Calculated properties

According to r2SCAN+rVV10, C14H18BrClN2 (P-1) has an average partial charge on carbon by Bader partitioning of 0.08 e, an average partial charge on hydrogen by Bader partitioning of 0.10 e, an average partial charge on nitrogen by Bader partitioning of -1.08 e, an average partial charge on bromine by Bader partitioning of -0.12 e and an average partial charge on chlorine by Bader partitioning of -0.76 e.

According to DFT-r2SCAN, trigonal AcAlWO<sub>6</sub> (P-31c) has an average partial charge on aluminum by Bader partitioning of 2.59 e, an average partial charge on actinium by Bader partitioning of 2.44 e, an average partial charge on tungsten by Bader partitioning of 3.16 e and an average partial charge on oxygen by Bader partitioning of -1.36 e.

At the DFT-r2SCAN level, rhombohedral Na<sub>3</sub>Al(SO<sub>4</sub>)<sub>3</sub> (R-3) shows an average partial charge on sodium by Bader partitioning of 0.91 e, an average partial charge on aluminum by Bader partitioning of 2.63 e, an average partial charge on sulfur by Bader partitioning of 4.11 e and an average partial charge on oxygen by Bader partitioning of -1.47 e.

At the r2SCAN+rVV10 level, triclinic CuC<sub>10</sub>O<sub>2</sub>N<sub>2</sub>H<sub>8</sub>S<sub>2</sub> (P-1) shows an average partial charge on nitrogen by Bader partitioning of -0.74 e, an average partial charge on hydrogen by Bader partitioning of 0.10 e, an average partial charge on copper by Bader partitioning of 0.95 e, an average partial charge on carbon by Bader partitioning of 0.13 e, an average partial charge on oxygen by Bader partitioning of -0.65 e and an average partial charge on sulfur by Bader partitioning of -0.11 e.